Computed values

PET-OMat-S (machine-learned potential) gives YCoAl2 (Cmcm) a conventional cell volume (Z = 4) of 283.6 Å³ and a volume per atom of 17.72 Å³.
r²SCAN+rVV10 gives Cs2TlCu2Cl7 (I4/mmm) a conventional cell volume (Z = 2) of 623.0 Å³ and a volume per atom of 25.96 Å³.
DFT-PBEsol gives CdHg4Te5 (R3m) a conventional cell volume (hexagonal axes) of 1041 Å³ and a number of formula units Z of 3.
DFT-PBEsol predicts that tetragonal Co6FeMn (P4/mmm) has a conventional cell volume of 83.03 Å³ and a number of atoms in the cell of 8.